Simulation summary

DFT (r2SCAN) predicts that orthorhombic N1 Na1 O2 (#44) has a ΔE_f of -0.93 eV/atom. When it is measured, the formation enthalpy is -0.93125 eV/atom (body-centered orthorhombic).
r2SCAN+rVV10 gives orthorhombic Ba2 O7 Sb2 (#74) a ΔE_f of -2.32 eV/atom.
DFT (r2SCAN) gives orthorhombic Pd3 Pt3 Rh2 (#71) a ΔE_f of -0.01 eV/atom.
SCAN predicts that tetragonal Ag1 In2 Na1 Te4 (#121) (remark: doubtful: it includes the strain energy of another functional's geometry) has a ΔE_f of -0.46 eV/atom.
r2SCAN+U gives Cu2O (Cmce) a ΔE_f of -0.50 eV/atom. Measurements on Cu2O (cuprite, Pn-3m) find a formation enthalpy of -168.6 kJ/mol (298 K).
TM predicts that tetragonal C2 Cr2 Mo1 Nb1 (#99) (remark: doubtful: it includes the strain energy of another functional's geometry) has a ΔE_f of -0.20 eV/atom.
LAK gives monoclinic Ca2 O5 W1 (#5) (remark: doubtful: it includes the strain energy of another functional's geometry) a ΔE_f of -2.98 eV/atom.
DFT (r2SCAN) predicts that orthorhombic Pb3 Sn1 Ti12 (#44) has a ΔE_f of -0.18 eV/atom.
DFT (r2SCAN) predicts that monoclinic Cl1 Cu3 Se2 (#9) has a ΔE_f of -0.32 eV/atom.
DFT (r2SCAN) gives wurtzite ZnO (P63mc) a ΔE_f of -1.64 eV/atom. In the lab, ZnO (P63mc) shows a formation enthalpy of -83.7 kcal/mol (zincite, 298 K).
DFT (r2SCAN) gives monoclinic Ag3 Ga2 La1 (#12) a ΔE_f of -0.33 eV/atom.
DFT (r2SCAN) gives rhombohedral N5 Ta1 Ti4 (#160) a ΔE_f of -1.81 eV/atom.
r2SCAN+U predicts that triclinic O6 Pu1 Rb1 Se1 (#1) has a ΔE_f of -1.80 eV/atom.
hybrid DFT (HSE06) predicts that NbPd2 (Immm) has a ΔE_f of -0.54 eV/atom.
r2SCAN+rVV10 predicts that triclinic C17H16Br2N2 (#2) has a ΔE_f of -0.02 eV/atom.
DFT (r2SCAN) predicts that tetragonal Cu1 In4 Ir1 (#123) has a ΔE_f of -0.18 eV/atom.
r2SCAN+D3(BJ) predicts that Sb2Te3 (Fmm2) has a ΔE_f of -0.11 eV/atom. In the lab, Sb2Te3 (rhombohedral, R-3m) shows a formation enthalpy of -56.5 kJ/mol, or -0.117 eV/atom (298 K).
DFT (r2SCAN) predicts that tetragonal K1 Na1 O5 Pr1 Ta1 (#129) has a ΔE_f of -2.95 eV/atom.
r2SCAN+U+rVV10 predicts that orthorhombic CuGeO3 (#51) has a ΔE_f of -1.45 eV/atom.
hybrid DFT (HSE06) gives orthorhombic Al2 Ga1 N4 Sc1 (#25) a ΔE_f of -1.25 eV/atom.
MACE-MPA-0 (machine-learned potential) gives tetragonal Ag1 Hf2 Ir1 (#123) a ΔE_f of -0.43 eV/atom.
r2SCAN0 gives WCl6 (R-3) a ΔE_f of -0.97 eV/atom. In experiments on it, the formation enthalpy is -602.5 kJ/mol, or -0.8921 eV/atom (298 K).
SevenNet-0 (machine-learned potential) gives tetragonal Fe1 Ge2 Rh1 Sr2 (#115) a ΔE_f of -0.54 eV/atom.
r2SCAN+U gives triclinic Co1 Ir1 O6 Sr2 (#2) a ΔE_f of -2.03 eV/atom.